Task: estimate the r2SCAN+rVV10 result for the hafnium–molybdenum anti-site defect pair in trigonal HfMo$_{2}$O$_{8}$ in P$\bar{3}$1c (charge: 0).
Answer: energy to exchange two nearby atoms 3.14 eV